First-principles data

crystal & method & remark & result \\
\hline
cubic LaPt2(110)/rhombohedral LaAlO3(10-14) junction & r²SCAN+rVV10 & this method failed a lab check: work of separation & work of separation (WoS) 1.81 J/m² \\
mullite-type Bi2Al4O9(001)/cubic ZrOS(100) junction, fit 3 & r²SCAN+rVV10 & - & work of separation (WoS) 1.73 J/m²; shortest nearest-neighbour distance across the interface 1.85 Å; interface dipole barrier 0.438 eV \\
anti-CdI2-structured Nb2C(01−11)–W(110) interface & r²SCAN+rVV10 & - & interfacial cleavage energy 4.87 J/m²; work of adhesion (capped at twice the metal surface energy) 4.87 J/m²; contact angle θ 75.8 degrees; interfacial separation 1.84 Å \\
fluorite-structured CeO2(110)–Ag(001) interface & r²SCAN+rVV10 & this method failed a lab check: a work of adhesion's change between two substrates & interfacial cleavage energy 0.900 J/m²; work of adhesion (capped at twice the metal surface energy) 0.899 J/m²; contact angle θ 108 degrees \\
tetragonal TiGa3(112)/monoclinic HfS3(001) junction & r²SCAN+rVV10 & this method failed a lab check: work of separation & work of separation (WoS) 0.84 J/m² \\
hexagonal Nd(0001)/orthorhombic YCuS2(100) junction & r²SCAN+rVV10 & this method failed a lab check: work of separation & work of separation (WoS) 1.33 J/m² \\
Cmcm YGe(001) on Fd-3m ZrMo2(100) & r²SCAN+rVV10 & - & work of separation (WoS) 2.99 J/m²; shortest nearest-neighbour distance across the interface 2.42 Å; CPD -0.651 eV \\
tetragonal MoSi2(110)/tetragonal AlInP2(100) [zincblende (110)] junction & r²SCAN+rVV10 & this method failed a lab check: work of separation & work of separation (WoS) 1.71 J/m² \\
rhombohedral CaSnF6(01-12)/monoclinic HfZrO4(102) [ferroelectric hafnia (210)] junction & r²SCAN+rVV10 & - & work of separation (WoS) 1.02 J/m²; shortest nearest-neighbour distance across the interface 2.10 Å; interface dipole barrier 0.00 eV \\
stack of two LuCl(OH)2 monolayers & r²SCAN+rVV10 & - & reversible work of separation per unit interface area 0.780 J/m²; interlayer sliding stiffness 45.7 GPa/nm; vdW gap between facing atomic planes 0.936 Å \\
cubic LiZn(100)/tetragonal Mo2N(001) junction & r²SCAN+rVV10 & - & work of separation (WoS) 3.15 J/m²; shortest nearest-neighbour distance across the interface 1.91 Å; CPD -0.37 eV \\
β-Li3Sb(110)/orthorhombic PbBr2(101) junction, fit 2 & r²SCAN+rVV10 & - & work of separation (WoS) 0.755 J/m²; shortest nearest-neighbour distance across the interface 2.49 Å; interface dipole barrier 0.318 eV \\
Fm-3m MgO(100) on Fddd RuGa2(111) & r²SCAN+rVV10 & - & work of separation (WoS) 0.702 J/m²; shortest nearest-neighbour distance across the interface 2.10 Å; interface dipole barrier -1.73 eV \\
fcc Cu(111)/cubic TaN(100) junction & r²SCAN+rVV10 & - & work of separation (WoS) 2.21 J/m²; shortest nearest-neighbour distance across the interface 2.58 Å; CPD 1.69 eV \\
rhombohedral MoS2(0001)/cubic SrTiO3(100) junction & r²SCAN+rVV10 & - & work of separation (WoS) 0.51 J/m²; shortest nearest-neighbour distance across the interface 2.85 Å; interface dipole barrier -0.16 eV \\
cubic Cu3Au(100)/HfO2(010) [Pbca] junction & r²SCAN+rVV10 & this method failed a lab check: work of separation & work of separation (WoS) 1.66 J/m² \\
cubic ZnSe(110)/trirutile-type Bi2MgO6(110) junction & r²SCAN+rVV10 & - & work of separation (WoS) 1.19 J/m²; shortest nearest-neighbour distance across the interface 1.78 Å \\
spinel MgSc2S4(100)/orthorhombic Ca2Ge(001) junction, fit 2 & r²SCAN+rVV10 & - & work of separation (WoS) 1.81 J/m²; shortest nearest-neighbour distance across the interface 2.61 Å; interface dipole barrier 2.18 eV \\
D019 Ti3Al(20-21)/tetragonal ZnGa2Se4(100) junction & r²SCAN+rVV10 & this method failed a lab check: work of separation & work of separation (WoS) 1.92 J/m² \\
InSe(0001) [P63/mmc]/cubic AlP(110) junction, fit 2 & r²SCAN+rVV10 & - & work of separation (WoS) 0.196 J/m²; shortest nearest-neighbour distance across the interface 3.51 Å; interface dipole barrier -0.0337 eV \\
D019 Ti3Al(0001)/tetragonal Mo2N(001) junction & r²SCAN+rVV10 & - & work of separation (WoS) 4.08 J/m²; shortest nearest-neighbour distance across the interface 2.06 Å; CPD 0.45 eV \\
rhombohedral RbNdSe2(10-11)/tetragonal CuInSe2(110) junction & r²SCAN+rVV10 & - & work of separation (WoS) 0.446 J/m²; shortest nearest-neighbour distance across the interface 2.48 Å; interface dipole barrier -1.45 eV \\
Fm-3m LiCl(100) on Amm2 BaTiO3(100) & r²SCAN+rVV10 & - & work of separation (WoS) 0.63 J/m²; shortest nearest-neighbour distance across the interface 1.99 Å; interface dipole barrier 0.54 eV \\
hexagonal Tc(10-11)/hexagonal GaN(11-20) junction & r²SCAN+rVV10 & this method failed a lab check: work of separation & work of separation (WoS) 3.16 J/m² \\
Co-terminated FeSi-structured CoSi(111)–Be(0001) interface & r²SCAN+rVV10 & - & interfacial cleavage energy 2.95 J/m²; work of adhesion (capped at twice the metal surface energy) 2.95 J/m²; contact angle θ 61 degrees; interfacial separation 1.37 Å \\
Im-3m W(110) on Pnma YF3(010) & r²SCAN+rVV10 & this method failed a lab check: work of separation & work of separation (WoS) 0.83 J/m² \\
orthorhombic CoB(110)/cubic SnTe(100) junction & r²SCAN+rVV10 & this method failed a lab check: work of separation & work of separation (WoS) 1.78 J/m² \\
trigonal MgBr2(0001)/anti-Ruddlesden-Popper Na4OI2(001) junction & r²SCAN+rVV10 & - & work of separation (WoS) 0.15 J/m²; shortest nearest-neighbour distance across the interface 3.89 Å; interface dipole barrier -0.07 eV \\
tetragonal ZnGeP2(101)/orthorhombic AlInN2(100) [wurtzite (11-20)] junction & r²SCAN+rVV10 & - & work of separation (WoS) 1.63 J/m²; shortest nearest-neighbour distance across the interface 1.69 Å; interface dipole barrier 0.84 eV \\
orthorhombic Ca2SnO4(010)/hexagonal ZnO(0001)A junction & r²SCAN+rVV10 & - & work of separation (WoS) 2.21 J/m²; shortest nearest-neighbour distance across the interface 1.92 Å; interface dipole barrier -0.304 eV \\
hexagonal SrPd5(0001)/cubic GaP(110) junction & r²SCAN+rVV10 & this method failed a lab check: work of separation & work of separation (WoS) 2.48 J/m² \\
hexagonal MoP(0001)/tetragonal BaSrTi2O6(100) [perovskite (110)] junction & r²SCAN+rVV10 & this method failed a lab check: work of separation & work of separation (WoS) 1.91 J/m² \\